First-principles data

DFT (PBEsol) predicts that AgCuGa₂SSeTe₂ (P1) has a volume of the conventional unit cell of 196.1 Å³ and a number of atoms in the cell of 8.